Compound  Space group  System  Functional  Result
Zr4CuInN2  P-6m2  -  r2SCAN  enthalpy of formation -1.07 eV/atom
NiRhIn2  P4/mmm, tetragonal  -  r2SCAN  Ni 3d PDOS at E_F (states/eV/Ni atom) 0.67; Rh 4d PDOS at E_F (states/eV/Rh atom) 0.87; In 5s PDOS at E_F (states/eV/In atom) 0.041; In 5p PDOS at E_F (states/eV/In atom) 0.27
PtZnGa  P-62m, hexagonal  -  r2SCAN  electronic density of states near the Fermi level (within about 0.2 eV) 0.230 states/eV per atom
Cs3Pd2Br7  I4/mmm  -  r²SCAN+rVV10  electron eff. mass (ab plane) 0.85 m_0; c-axis electron effective mass 40 m_0
weberite-type La3TaO7  -  mobile electrons  HSE06+SOC  thermopower at 600 K for a doping level of 1e+18 cm⁻³ -693 μV K⁻¹; thermopower at 600 K for a doping level of 1e+19 cm⁻³ -495 μV K⁻¹; thermopower at 600 K for a doping level of 1e+20 cm⁻³ -298 μV K⁻¹; thermopower at 600 K for a doping level of 1e+21 cm⁻³ -111 μV K⁻¹
La3BO3N2  Pnma, orthorhombic  silicon at the boron position, at the allowed chemical potentials that minimize its formation energy  r²SCAN with HSE06 band edges  E_form (E_F at midgap) 0.91 eV
Sc2O2S (scandium oxysulfide)  P-3m1, trigonal  -  r2SCAN  net magnetization 0.00 μB per atom
Mg3Rh2Pd  P4/mmm  -  r2SCAN  mean Bader atomic volume of magnesium 5.2 Å^3; mean Bader atomic volume of rhodium 24.9 Å^3; mean Bader atomic volume of palladium 24.6 Å^3